First-principles data

| formula | symmetry | system | functional | remark | result |
|---|---|---|---|---|---|
| monoclinic Mn2Ba2P2N | No. 12 | - | r²SCAN | - | bulk modulus 55 GPa |
| usovite-type Cr2CuCaBa2F14 | - | - | r²SCAN+U | - | highest phonon frequency 618 cm-1; highest longitudinal phonon frequency at gamma 618 cm-1; mean phonon frequency 271 cm-1; Debye temperature of the mean phonon frequency 520 K; widest phonon gap 34 cm-1; zero point energy 50.4 meV/atom |
| CaLa2Te4 | P2/m | at 300 K | r²SCAN+rVV10 | - | lattice thermal conductivity 2.3 W/(m K); isotopically pure lattice thermal conductivity 2.4 W/(m K); lattice thermal conductivity in 100 nm grains 1.6 W/(m K); lattice thermal diffusivity 2.2 mm²/s; isochoric heat capacity 1.07 MJ/(m³ K); heat capacity weighted anharmonic linewidth percent of frequency 1.4 |
| trigonal In3Ba9N2 | No. 164 | - | r²SCAN | - | magnetisation 0.056 T; spin polarisation at Fermi level -68 % |
| β-Mn-type Al2W3C (321) | - | - | r²SCAN | - | surface energy 2.39 J/m2 |
| V2O5 | Pnma | (103) surface, ending in 2 O (out of VO2) over O (out of VO2), O, O, V, V, VO (out of VO2), V (out of VO2) and 2 O | r²SCAN+rVV10 | - | surface energy 0.44 J/m2 |
| triclinic C18H28Br2O2 | No. 2 | - | r²SCAN+rVV10 | - | mean electron effective mass 7.50 m_e |
| trigonal VTiHfTe6 | No. 156 | (0001) biaxial strain, ε = +1.6% | r²SCAN+D3(BJ) | - | strain normal to the (0001) plane -1.384 % |
| 6H-TcBaO3 | - | evaluated at temperature T = 300 K | r²SCAN | - | lattice thermal conductivity (a) 5.6 W/(m K); lattice thermal conductivity (b) 5.6 W/(m K); lattice thermal conductivity (c) 5.0 W/(m K) |
| hexagonal RhAgO2 | No. 194 | - | r²SCAN | - | electrons per atom (filled shells, Ag 4d) 9.7; band centre from the valence band top (filled shells, Ag 4d) -3.83 eV; electrons per atom (filled shells, Rh 4d) 7.3; band centre from the valence band top (filled shells, Rh 4d) -2.29 eV; electrons per atom (filled shells, O 2p) 4.9; band centre from the valence band top (filled shells, O 2p) -4.89 eV |
| glassy Hf-Si-O-N (cation ratio Hf:Si = 62:38, N/(N+O) = 0.5) | - | - | r²SCAN+rVV10 | a learned potential made the glass | harmonic heat capacity (500 K) 0.377 J/(g K); harmonic heat capacity (600 K) 0.395 J/(g K) |
| orthorhombic V2Ta2GaSe8 | No. 44 | - | r²SCAN | - | gap slope with pressure -18.5 meV/GPa; calculated gap slope with log volume 1.11 eV; calculated least direct gap slope with log volume 0.41 eV; log moment slope with log volume 0.96; hydrostatic bulk modulus 59.9 GPa |
| hexagonal NbP (11-22) | No. 187 | - | r²SCAN+rVV10 | - | work function 3.97 eV |
| orthorhombic AlBa2SbSe5 | No. 36 | - | r²SCAN+rVV10 | - | shear modulus 20.3 GPa; Young's modulus 52.3 GPa; Poisson ratio 0.29; density 5.17 g/cm³; hydrostatic bulk modulus 40.2 GPa; universal anisotropy index 0.61 |
| CaBi2ZrO6 | R3 | at 8 GPa | HSE | - | lattice constant a 5.831 Å; lattice constant c 14.18 Å; density 7.700 g/cm³; mean distance to the nearest neighbour 2.138 Å; mean distance from the Zr site to its 6 nearest neighbours 2.091 Å |
| monoclinic Nd2O4 | No. 12 | - | r²SCAN | - | hole mass (along b) 0.95 m_e; hole mass (at 11° from the normal to the bc plane) 1.8 m_e; hole mass (at 11° from c) 4.2 m_e |